6H-AlCaSi was studied in DFT-r2SCAN, where its L* equals 70, its CIELAB a* equals -4, its CIELAB b* equals 1 and its CIE 1976 a,b chroma equals 4.
A substitutional fluorine impurity at the oxygen site in delafossite AlCuO2 (No. 166) (at the chemical potential limit most favorable to the defect) was studied in r2SCAN with HSE06 band edges, where its energy of formation for net charge +1 with the electron chemical potential at the VBM equals 0.63 eV and its energy of formation for net charge -1 with the electron chemical potential at the VBM equals 6.67 eV.
LiBiSnTe3 (P3m1) was studied in r2SCAN+rVV10 shifted to the HSE06 gap, where its calculated absorption edge offset above Eg equals 0.24 eV, its photon energy hν at the 10 per micron onset of direct absorption equals 1.29 eV, its α_direct at λ = 589 nm equals 47 per μm and its limiting efficiency of a 0.5-micrometre-thick solar cell based on the direct absorption spectrum equals 23.1 %.
Within DFT-r2SCAN, Fe2Ni3Pd2 (No. 12) is found to have an average partial charge on iron by Bader partitioning of 0.55 e, an average partial charge on nickel by Bader partitioning of 0.00 e and an average partial charge on palladium by Bader partitioning of -0.55 e.
HfNiRhAl (F-43m) was studied in DFT-r2SCAN, where its second-order elastic constant C11 equals 233 GPa, its second-order elastic constant C12 equals 163 GPa and its second-order elastic constant C44 equals 87.5 GPa.
Within DFT-r2SCAN, In3SnZn (No. 14) is found to have a ρλ product along the least favorable axis of 18.8 ×10⁻¹⁶ Ω m².
Cu6GeIn (No. 25) was studied in DFT-r2SCAN, where its B0 equals 134 GPa.
AlPt2SnSr (No. 11) was studied in DFT-r2SCAN, where its optical reflectivity R at 450 nm equals 46 %, its optical reflectivity R at 550 nm equals 59 %, its optical reflectivity R at 633 nm equals 62 % and its optical reflectivity R at 650 nm equals 63 %.
Within DFT-r2SCAN, K2AgCr2O8·2H2O (No. 2) is found to have an energy above the convex hull of 9 meV/atom, a cohesive energy of 4.12 eV atom⁻¹ and a calculated density of 3.09 g cm⁻³.
Ge on P's site in In3AsP2 (Cc) (site 4a at 0.38 0.25 0.63) was studied in r2SCAN+rVV10 with HSE06 band edges, where its trap level Et − Ev (-1/0) equals 0.03 eV and its trap depth Ec − Et (-1/0) equals 1.04 eV.
Within r2SCAN with HSE06 band edges, a substitutional carbon impurity at the oxygen site in β-Ga2O3 (Wyck. 4i, x/a = 0.5, y/b = 0, z/c = 0.76) (remark: further charges may be stable) is found to have an unpaired electron number in the q = +4 state of 0.00, an unpaired electron number in the q = +3 state of 1, an unpaired electron number in the q = +2 state of 0.00, an unpaired electron number in the q = +1 state of 1, an unpaired electron number in the q = 0 state of 0.00 and an unpaired electron number in the q = -1 state of 1.
Within DFT-HSE06, O12Sr4Ta3V (No. 229) is found to have a calculated Eg (one spin channel) of 1.71 eV.
Within DFT-HSE06, a substitutionally disordered alloy of Sr3Si0.125Ge0.875O (No. 62) is found to have a calculated band gap including spin-orbit coupling of 0.67 eV and a calculated bandgap bowing coefficient b of 0.11 eV.
Within DFT-PBEsol, Fe3Mn2Ni3Pt2 (No. 123) (remark: doubtful) is found to have a polycrystalline transverse sound velocity of 2.816 km s⁻¹ and a θD from the mean sound velocity of 406.4 K.
CuNiPtTi (No. 47) (at p = 6 GPa) was studied in r2SCAN+SOC, where its mean atomic volume equals 12.7 A^3/atom.
Within r2SCAN+U and HSE06, CrIn2O6Sc (No. 146) (remark: signs depend on the cell's orientation) is found to have a piezoelectric charge constant (d11) of 0.3 pC/N, a piezoelectric charge constant (d14) of 0.9 pC/N, a piezoelectric charge constant (d15) of -0.9 pC/N, a piezoelectric charge constant (d22) of 0.3 pC/N, a piezoelectric charge constant (d31) of 1.4 pC/N and a piezoelectric charge constant (d33) of -5.8 pC/N.
Ga4HfSc3 (No. 51) was studied in DFT-r2SCAN, where its density of electronic states at εF equals 0.50 per eV per atom.
Mobile electrons in GaInO5Sr2 (No. 36) was studied in r2SCAN+SOC, where its largest ratio of power factor to scattering time at 300 K equals 2.4 ×10¹⁰ W/(m K² s), its largest ratio of power factor to scattering time at 600 K equals 6.6 ×10¹⁰ W/(m K² s) and its largest ratio of power factor to scattering time at 900 K equals 12 ×10¹⁰ W/(m K² s).
Nb3MoIr4 (Pmmm) was studied in DFT-r2SCAN, where its real part of the dielectric function at 633 nm equals 11 and its imaginary part of the dielectric constant at a wavelength of 633 nm equals 26.
Within SevenNet-0 (machine-learned potential), MgOs2Ta (No. 123) (remark: doubtful: it relaxed to a cell whose proportions differ from the given one's by over 8%) is found to have a shear modulus (VRH average) of 50.85 GPa, a Young's modulus E in the Hill approximation of 139.1 GPa, a second-order elastic constant C11 of 242.5 GPa, a second-order elastic constant C12 of 150.0 GPa, a second-order elastic constant C13 of 143.7 GPa and a second-order elastic constant C33 of 224.0 GPa.
Cd5Se4Te (No. 156) was studied in r2SCAN+rVV10, where its energy above the convex hull equals 12 meV/atom, its cohesive energy equals 2.67 eV atom⁻¹, its calculated density equals 5.64 g cm⁻³ and its E_form (SOC) equals -0.669 eV atom⁻¹.
Within DFT-r2SCAN, Fr2I6InO18 (No. 148) is found to have a magnetic moment of 0.04 Bohr magnetons per atom.
Within r2SCAN+rVV10, a-Ti14.1Al11.6Hf9.5O64.7 (remark: a learned potential made the glass) is found to have a mass density (ρ) of 5.41 g cm⁻³.
KCr(CO3)2 (R-3) was studied in r2SCAN+U, where its energy separation between the spin-up and spin-down valence band maxima equals 0.49 eV and its E_CBM(opposite spin) − E_CBM equals 0.69 eV.